Simulation summary

Q: What does r2SCAN+U give for SrCr3(BO3)4 (R32)?
A: The magnetization is 0.47 T and the spin polarization at the Fermi level is 100 %.

Task: estimate the r²SCAN result for La2Fe14B (P42/mnm).
Answer: magnetization 1.65 T and spin polarization at the Fermi level -26 %
In the lab, it shows a saturation magnetisation of 1.38 T (tetragonal R2Fe14B, 293 K).